| Formula | Symmetry | Case | Functional | Remark | Result |
|---|---|---|---|---|---|
| AlBN$_{2}$ | P3m1, no. 156 | neutral N-on-Al antisite defect (N$_\text{Al}$), 36-atom cell, from the pure elements | DFT-LDA | doubtful: it includes the strain energy of another functional's geometry | defect formation enthalpy ΔH$_{f}$ 6.2 eV |
| CuBr-IV | P4/nmm, no. 129 | - | r2SCAN+rVV10 | - | average Bader volume per Cu atom 13.3 Å³; average Bader volume per Br atom 29.3 Å³ |
| CdZnI$_{4}$ | I4$_{1}$cd, no. 110 | - | r2SCAN meta-GGA | - | K$_{0}$ 6 GPa |
| MgSc3O | Pm-3m | - | r2SCAN meta-GGA | - | average volume per atom 18 Å3/atom |
| hexagonal GeSb4Te7 | P-3m1 | electrons | HSE06 with spin–orbit coupling | - | thermoelectric power (TEP) at 900 K with doping of 1e+18 per cubic centimetre 45 uV/K; thermoelectric power (TEP) at 900 K with doping of 1e+19 per cubic centimetre -63 uV/K |
| ZrS$_{2}$ | R$\bar{3}$m, no. 166 | N at the S position (N$_\text{S}$), site 6c at 0 0 0.21 | r2SCAN+rVV10 with HSE06 band edges | - | (0/1-) level relative to the valence band maximum 0.02 eV; (0/1-) level's depth below the conduction band minimum 1.61 eV |
| NbRuP | Pnma, no. 62 | single copper impurity atom | r2SCAN meta-GGA | it replaces Ru; with a chemical potential of -0.57 eV for the replaced atom | solution energy relative to the elemental solute 0.77 eV |
| monoclinic As$_{2}$Te$_{3}$ | - | Hf at the As position (Hf$_\text{As}$), site 4i at 0.29 0 0.86 | HSE06 hybrid DFT | - | (1+/0) level relative to the valence band maximum 0.74 eV; (1+/0) level's depth below the conduction band minimum 0.00 eV |